Ga4PAs3 (#160) / GFN1-xTB (tight binding) / cell volume (hexagonal axes) 566.4 Å³ / number of formula units Z 3
TaWS4 (Pmmn) / r²SCAN+D3(BJ)+SOC / unit cell volume 224.2 Å³ / number of atoms in the cell 12
vacancy-ordered double perovskite rubidium chloroplatinate / r2SCAN / volume of the conventional unit cell 989.4 Å³ / number of formula units Z 4
Pb2BiO2 (C2/m) / rev-vdW-DF2 / volume of the conventional unit cell 1017 Å³ / number of atoms in the cell 40
BiSnF5 (#9) / r²SCAN+rVV10 / cell volume V 423.1 Å³ / number of formula units Z 4
ZrSiO4 (Imm2) / rigid-ion Morse (force field) / unit cell volume (Z = 4) 603.5 Å³ / volume per atom 25.15 Å³
ZnNi5 (#191) / PET-OMat-S (machine-learned potential) / cell volume V (Z = 1) 74.07 Å³ / volume per atom 12.35 Å³
Ge3Si5 (Pmm2) / Tersoff (force field) / cell volume V 167.6 Å³ / number of formula units Z 1
VTaO5 (#15) / PET-OMAD-S (machine-learned potential) / cell volume V (Z = 4) 413.5 Å³ / volume per atom 14.77 Å³
YAg (#194) / HSE06 / unit-cell volume (4 atoms) 109.3 Å³
Au2AgZn4 (#166) / r2SCAN / conventional cell volume (hexagonal axes, 21 atoms) 347.9 Å³
fluorite-type barium difluoride / PBEsol / unit cell volume (Z = 4) 234.1 Å³ / volume per atom 19.51 Å³
Co3PdPt2 (Amm2) / PBEsol / unit-cell volume 154.5 Å³ / number of formula units Z 2
HfNbB2 (R-3m) / PBE / unit cell volume (hexagonal axes) 157.9 Å³ / number of atoms in the cell 12 / volume per atom 13.16 Å³
AgCu2 (#151) / MACE-MPA-0 (machine-learned potential) / volume of the conventional unit cell (9 atoms) 127.1 Å³
lithium aluminium oxide (#166) / r2SCAN / volume of the unit cell (hexagonal axes) 116.5 Å³ / number of atoms in the cell 12
La5In2Sb (#140) / r2SCAN / unit cell volume (Z = 4) 1049 Å³
BaAg2Au3 (#191) / r2SCAN / volume of the unit cell 133.9 Å³ / number of formula units Z 1
Pt2NiAgTi8 (#10) / PBEsol / cell volume 184.1 Å³ / number of atoms in the cell 12
WOsSi (#216) / r2SCAN / cell volume V 199.1 Å³ / number of atoms in the cell 12
BeZnSe2 (#122) / SevenNet-0 (machine-learned potential) / cell volume V (Z = 4) 326.6 Å³
LiO8 (#2) / r²SCAN+D3(BJ) / cell volume 89.36 Å³ / number of atoms in the cell 9 / volume per atom 9.929 Å³
GeSb2I2 (#166) / r²SCAN+rVV10 / unit cell volume (hexagonal axes, Z = 3) 533.4 Å³
burnt lime (#136) / HSE06 / unit cell volume 147.2 Å³ / number of atoms in the cell 8 / volume per atom 18.40 Å³
Y3InN4 (#166) / LDA / unit cell volume (hexagonal axes) 324.7 Å³ / number of atoms in the cell 24 / volume per atom 13.53 Å³
Zn2Sn2BiP2As (#5) / PBEsol / cell volume V 407.4 Å³ / number of atoms in the cell 16
TiIrAl5 (#123) / PET-OMat-S (machine-learned potential) / cell volume 115.1 Å³ / number of atoms in the cell 7
ordered In0.5Al0.5N (#33) / PET-MAD-S 1.6 (machine-learned potential) / unit cell volume 203.4 Å³ / number of atoms in the cell 16 / volume per atom 12.71 Å³
Sn3Ge4Si3 (Cm) / r2SCAN / volume of the conventional unit cell 501.5 Å³ / number of formula units Z 2
IrCo2 (#227) / BEEF-vdW / volume of the conventional unit cell 297.3 Å³ / number of formula units Z 8
Sc5YN6 (#12) / PBEsol / volume of the conventional unit cell 281.5 Å³ / number of formula units Z 2
PdAu (Pmma) / r2SCAN / unit cell volume (4 atoms) 64.92 Å³